| compound | space group | functional | result |
|---|---|---|---|
| TaCrN2 | Imm2 | PBE | volume of the unit cell (Z = 2) 77.29 Å³ |
| LiCdBiF$_{6}$ | P3 | SevenNet-0 (machine-learned potential) | volume of the unit cell 112.3 Å³; number of formula units Z 1 |
| CoNi$_{3}$GeSi$_{3}$ | Pm | PBEsol | volume of the unit cell (8 atoms) 96.32 Å³; volume per atom 12.04 Å³ |
| Zr$_{4}$NbZn$_{5}$ | P4/mmm | r2SCAN | volume of the unit cell 178.8 Å³; number of formula units Z 1 |
| NbFe$_{2}$C$_{2}$ | P$\bar{1}$ | r2SCAN+rVV10 | volume of the unit cell (15 atoms) 158.1 Å³; volume per atom 10.54 Å³ |
| filled skutterudite CeFe4P12 | - | AM05 | volume of the unit cell 451.9 Å³; number of formula units Z 2; volume per atom 13.29 Å³ |
| Hf3Sn | I4/mmm | r2SCAN+rVV10 | volume of the unit cell 172.1 Å³; number of formula units Z 2; volume per atom 21.51 Å³ |
| Hf$_{2}$SeSF$_{4}$ | P4/mmm | PBE | volume of the unit cell 347.6 Å³; number of atoms in the cell 16 |
| Ge$_{6}$SiO$_{8}$ | F$\bar{4}$3m | PBEsol | volume of the unit cell 950.9 Å³; number of atoms in the cell 60; volume per atom 15.85 Å³ |
| MgZnSn$_{2}$As$_{4}$ | I$\bar{4}$ | rev-vdW-DF2 | volume of the unit cell 432.1 Å³; number of formula units Z 2 |
| Hf$_{3}$TiCN$_{3}$ | P4/mmm | PBEsol | volume of the unit cell (Z = 1) 89.07 Å³; volume per atom 11.13 Å³ |
| RbSbCl$_{6}$ | C2/c | r2SCAN+rVV10 | volume of the unit cell 873.9 Å³; number of atoms in the cell 32; volume per atom 27.31 Å³ |
| HfMo5 | P4/mmm | HISS+SOC | volume of the unit cell (Z = 1) 97.22 Å³ |
| rock-salt ThS | - | PBEsol | volume of the unit cell (Z = 4) 181.0 Å³ |
| ordered Sn$_{0.5}$Ge$_{0.25}$Si$_{0.25}$ | P3m1 | PBEsol | volume of the unit cell 110.3 Å³; number of atoms in the cell 4 |
| KCoNb2O7 | Pmc21 | PBE+U | volume of the unit cell 298.5 Å³; number of formula units Z 2 |